[DFT-PBEsol] HgSnSe2 (P4/mmm): unit cell volume (Z = 1) = 97.58 Å³
[TM] Sn2Mo3V3 (R32): cell volume (hexagonal axes) = 375.4 Å³, number of atoms in the cell = 24
[DFT-r2SCAN] AlScYN3 (Imm2): volume of the unit cell (12 atoms) = 139.5 Å³
[DFT-PBE] SrBa3F4Cl4 (I4mm): unit cell volume = 554.3 Å³, number of formula units Z = 2
[DFT-r2SCAN] SrAu3 (R-3m): unit cell volume (hexagonal axes) = 289.2 Å³, number of formula units Z = 3, volume per atom = 24.10 Å³
[PET-OMat-S+D3(BJ) (machine-learned potential)] ZnPbO3 (R-3): cell volume V (hexagonal axes, Z = 6) = 377.2 Å³
[DFT-PBEsol] ordered HfSi0.5Ge0.5O4 (Immm): volume of the unit cell = 255.2 Å³, number of atoms in the cell = 24, volume per atom = 10.63 Å³
[DFT-PBEsol] Cs2TeICl5 (I4mm): cell volume (Z = 2) = 614.1 Å³
[MACE-MPA-0 (machine-learned potential)] BiSnInAg9 (Amm2): unit-cell volume (Z = 2) = 481.1 Å³
[DFT-r2SCAN] InGa2As3 (P3m1): volume of the conventional unit cell = 296.3 Å³, number of atoms in the cell = 12, volume per atom = 24.69 Å³
[DFT-PBEsol] Sr4Al2Ir2SbAsO6 (P4mm): volume of the conventional unit cell = 245.1 Å³, number of formula units Z = 1
[DFT-r2SCAN] AlMg2GeP (P21/m): unit cell volume = 198.7 Å³, number of formula units Z = 2
[MACE-MPA-0 (machine-learned potential)] ordered Mg0.5Zn0.5Hf (P4mm): conventional cell volume (4 atoms) = 81.11 Å³
[PET-OMat-S (machine-learned potential)] Ni2WTiSi2 (P21/m): unit cell volume (Z = 2) = 155.1 Å³
[PET-OMat-S (machine-learned potential)] Al2Pd5Y (I4/mmm): volume of the conventional unit cell (Z = 2) = 257.2 Å³, volume per atom = 16.08 Å³
[HSE03] IrCo5Sc2B4 (Cmmm): cell volume V (Z = 2) = 250.9 Å³
[r²SCAN+rVV10] VHf2N4 (Pnma): volume of the conventional unit cell (28 atoms) = 289.2 Å³
[rSCAN] BN (F-43m): unit-cell volume (8 atoms) = 46.86 Å³
[rev-vdW-DF2] WSTe (Pm): volume of the conventional unit cell = 262.9 Å³, number of formula units Z = 4
[DFT-r2SCAN] NiPdScMg (F-43m): conventional cell volume = 253.7 Å³, number of atoms in the cell = 16
[MS0] TiYLa2 (Pmmm): unit-cell volume = 119.0 Å³, number of formula units Z = 1
[MACE-MPA-0 (machine-learned potential)] Ti4C3N (Pm-3m): volume of the unit cell = 80.14 Å³, number of atoms in the cell = 8
[SevenNet-0 (machine-learned potential)] AlNi (C2/m): volume of the conventional unit cell (12 atoms) = 150.3 Å³
[HISS] SnMo4PN2 (P-6m2): volume of the conventional unit cell (8 atoms) = 108.5 Å³
[DFT-HSE06] ordered In0.25Ga0.75P0.75As0.25 (Pm): volume of the unit cell = 177.8 Å³, number of atoms in the cell = 8
[r²SCAN+rVV10] MgAl(HAsO4)(AsO4)·2H2O (P21): cell volume = 392.9 Å³, number of atoms in the cell = 38, volume per atom = 10.34 Å³
[DFT-r2SCAN] As4Te3 (R-3m): unit cell volume (hexagonal axes, 21 atoms) = 558.1 Å³
[MACE-MPA-0 (machine-learned potential)] orthorhombic KCNS: unit cell volume = 355.4 Å³, number of atoms in the cell = 16, volume per atom = 22.21 Å³
[LAK] zinc blende CuI: unit cell volume = 233.7 Å³, number of atoms in the cell = 8
[DFT-r2SCAN] In4Au (I4/mmm): unit-cell volume (10 atoms) = 240.1 Å³
[DFT-PBE] WNbCN (P3m1): unit-cell volume (4 atoms) = 43.29 Å³
[r²SCAN+rVV10] Na3Sr3GaAs4 (P63mc): unit-cell volume (22 atoms) = 595.1 Å³, volume per atom = 27.05 Å³